[PET-OMat-S (machine-learned potential)] Cu2Ga2Sn [P-3m1, no. 164]: lowest zone-center optical phonon frequency (negative if imaginary) = 61.86 cm-1